Simulation summary

At the r²SCAN+rVV10 level, TiSnO3 [P-31m] shows a unit cell volume (Z = 2) of 199.1 Å³.

At the DFT-r2SCAN level, NiTi2O5 [Cmcm] shows a unit cell volume of 359.0 Å³ and a number of atoms in the cell of 32.

According to PET-MAD-S 1.6 (machine-learned potential), CsRbPtCl3Br3 [R3m] has a unit cell volume (hexagonal axes) of 855.8 Å³ and a number of atoms in the cell of 27.

According to DFT-r2SCAN, LiNiAu6 [Fm-3m] has a unit cell volume (32 atoms) of 512.6 Å³.

According to DFT-r2SCAN, La6ThUO8Te5 [I4mm] has a unit cell volume (42 atoms) of 928.6 Å³.

At the DFT-r2SCAN level, Li2TlGaTe4 [I-4] shows a unit cell volume of 516.0 Å³, a number of atoms in the cell of 16 and a volume per atom of 32.25 Å³.

According to DFT-r2SCAN, Mo2CoSn [Pmmm] has a unit cell volume (Z = 1) of 62.04 Å³.

At the DFT-PBEsol level, LaY5Ni4Au4 [P1] shows a unit cell volume of 291.3 Å³, a number of atoms in the cell of 14 and a volume per atom of 20.81 Å³.